First-principles data

## amorphous Si13Ga5Se59Te23
r2SCAN+D3 results
remark: a learned potential made the glass
per-atom formation energy: -0.180 eV/atom

## amorphous Al60Ta30Si10 oxide
r2SCAN meta-GGA results
remark: a learned potential made the glass
per-atom formation energy: -3.044 eV/atom